chalcopyrite CuInS2 (I-42d) by r2SCAN0 → calculated Eg 2.08 eV [lab value: band gap 1.53 eV (chalcopyrite)]
tetragonal Na2MnSnSe4 (I-4), uniaxially strained by -1.2% along [001] by HSE06 → calculated Eg 2.15 eV
orthorhombic SrCa2Au (Pnma) by HSE06 → calculated Eg 0.00 eV
KNbO3 (Amm2) by G0W0 with spin-orbit coupling → calculated Eg 3.55 eV
Rh2Cu3 (R-3m), +1% biaxial strain in the (0001) plane by r²SCAN → calculated Eg 0.00 eV
monoclinic Sr2Ru2Ga3 (C2/m) by r²SCAN → calculated Eg 0.00 eV
monoclinic Ba4Bi2O (P2_1/m) by HSE06 → calculated Eg 1.08 eV
tetragonal ThSiTe (I4/mmm) by r2SCAN+rVV10 → calculated Eg 0.00 eV